At the SevenNet-l3i5 (machine-learned potential) level, Pb3ZrSn2O9 (Amm2) shows a volume of the conventional unit cell of 440.3 Å³ and a number of atoms in the cell of 30.

At the PET-OMAD-S (machine-learned potential) level, rhombohedral PbSiGe2 (#160) shows a unit-cell volume (hexagonal axes) of 313.0 Å³ and a number of atoms in the cell of 12.

At the GGA-PBEsol level, tetragonal TiNbC2 (#123) shows a unit cell volume (4 atoms) of 41.99 Å³.

According to r²SCAN, tetragonal LaNiCuSn2 (#129) has a unit cell volume (10 atoms) of 207.9 Å³.

At the r²SCAN level, Fe2SeS3 (Pm) shows a unit cell volume of 85.38 Å³, a number of formula units Z of 1 and a volume per atom of 14.23 Å³.

At the optB88-vdW level, Lu2Pt2In (P4/mbm) shows a unit cell volume of 211.8 Å³ and a number of atoms in the cell of 10.

At the r²SCAN level, Ho(SH)S (P21/m) shows a volume of the unit cell (Z = 2) of 150.2 Å³.

At the r²SCAN level, hexagonal BaAgP (#194) shows a unit cell volume (6 atoms) of 157.0 Å³.

According to GGA-PBEsol, FeCoB (Fmmm) has a unit-cell volume (24 atoms) of 204.2 Å³.

According to HISS, tetragonal Zr2PdBi3 (#115) has a unit-cell volume of 143.0 Å³ and a number of atoms in the cell of 6.

According to r2SCAN+rVV10, HgZn3Se3Te (P3m1) has a cell volume of 202.1 Å³ and a number of atoms in the cell of 8.

At the GGA-PBEsol level, trigonal CaH12O6Br2 (#150) shows a volume of the conventional unit cell of 217.4 Å³ and a number of formula units Z of 1.

According to r²SCAN, cubic KTa(BO3)2 (#205) has a cell volume V of 469.2 Å³, a number of atoms in the cell of 40 and a volume per atom of 11.73 Å³.

At the r²SCAN level, Cs2LiAgBr3Cl (P4mm) shows a conventional cell volume (8 atoms) of 272.7 Å³.

According to r2SCAN+U, triclinic CrSn(BO3)2 (#2) has a unit cell volume (10 atoms) of 101.0 Å³.

According to r²SCAN, orthorhombic Na2La2SnGe (#25) has a volume of the conventional unit cell of 516.2 Å³ and a number of atoms in the cell of 18.

At the HSE level, hexagonal Hf4O2AsTe (#187) shows a volume of the conventional unit cell of 131.1 Å³, a number of atoms in the cell of 8 and a volume per atom of 16.39 Å³.

At the rigid-ion Morse (force field) level, MgZn3O4 (Amm2) shows a unit cell volume of 196.1 Å³, a number of atoms in the cell of 16 and a volume per atom of 12.26 Å³.

According to GGA-PBEsol, rhombohedral ScZnInO4 (#160) has a unit cell volume (hexagonal axes, Z = 3) of 264.6 Å³.

At the SevenNet-l3i5+D3(BJ) (machine-learned potential) level, C2H6Cl2STe (P21) shows a cell volume V of 352.1 Å³ and a number of formula units Z of 2.

According to HISS, InGa3Al4N8 (R3m) has a volume of the unit cell (hexagonal axes, 48 atoms) of 535.8 Å³.

According to rVV10, C2Cl2FNS (P212121) has a cell volume V (Z = 4) of 539.1 Å³.

According to optB86b-vdW, HfTa2Ti3N6 (P-6m2) has a unit cell volume of 122.7 Å³ and a number of formula units Z of 1.

According to r2SCAN+rVV10, orthorhombic CdSbCl (#46) has a volume of the conventional unit cell (12 atoms) of 342.0 Å³.